formula	symmetry	case	functional	log₁₀ of the oxygen self-diffusion coefficient (or its upper limit) from molecular dynamics with a DFT-corrected interatomic potential at 1200 K with 2% of O sites vacant [cm²/s]	log O-ion conductivity (or upper bound) at 1200 K with 2% O vacancies [log₁₀ of S/cm]	Arrhenius activation energy of oxygen diffusivity with 2% of oxygen sites unoccupied from MD simulations using a DFT-corrected machine-learning potential [eV]
monoclinic YBi3O6	P2/c	element: O, temperature: 1200, vacancies: 2	PET-MAD corrected by r²SCAN+U, by classical dynamics	-5.17	0.21	0.42